{"compound": "Co-Pd-Pt compound Co2PdPt", "space_group": "No. 123", "method": "optB86b-vdW", "V/N [Å³/atom]": 13.1}
{"compound": "PrBi", "space_group": "Fm-3m", "method": "HSE06", "intrinsic carrier concentration at 300 K [cm⁻³]": 3.4e+20, "intrinsic carrier concentration at 600 K [cm⁻³]": 3.6e+20, "intrinsic carrier concentration at 900 K [cm⁻³]": 3.8e+20}